Q: What does r2SCAN+rVV10 give for Ca$_{2}$As in I4/mmm?
A: The K$_{0}$ is 42 GPa.

Q: What does optB86b-vdW give for BiSb in R3m?
A: The theoretical density is 8.25 g/cc and the density of states at the Fermi energy is 0.04 per eV per atom.
In the lab, BiSb (R-3m) shows a density of 8.392 g/cm³ (284.15 K, specific gravity of Bi-Sb alloy).

Q: What does DFT-LDA give for IrAg in Pm-3m?
A: The calculated band gap E$_{g}$ is 0.00 eV.

Task: estimate the r2SCAN meta-GGA result for NiRh4Ir in Cmc21.
Answer: magnetic moment 0.40 μB per atom

Q: What does r2SCAN+rVV10 give for tetragonal Cu$_{2}$CdGeSe$_{4}$(001)/orthorhombic Sb$_{2}$Se$_{3}$(100)?
A: The interfacial work of separation is 0.33 J m-2, the shortest nearest-neighbor distance across the interface is 2.41 Å and the interface dipole potential is 0.35 eV.

Task: estimate the r2SCAN+rVV10 result for Nb$_{3}$W in Fm-3m.
Answer: shear modulus G 40 GPa and modulus of elasticity in tension 112 GPa

Q: What does HSE06 + spin-orbit coupling give for holes in CaGa2SnO6 in R-3?
A: The Seebeck coefficient (1e+18 cm⁻³ doping, 600 K) is 874 uV/K, the Seebeck coefficient (1e+19 cm⁻³ doping, 600 K) is 675 uV/K, the Seebeck coefficient (1e+20 cm⁻³ doping, 600 K) is 477 uV/K and the Seebeck coefficient (1e+21 cm⁻³ doping, 600 K) is 278 uV/K.

Task: estimate the r2SCAN meta-GGA result for SrNiPdGa in R3m.
Answer: average volume per atom 20.8 Å³/atom